We ran PET-OMAD-S+D3(BJ) (machine-learned potential) on C3H9IPb (P21/m) and found that its unit cell volume (Z = 2) is 335.3 Å³.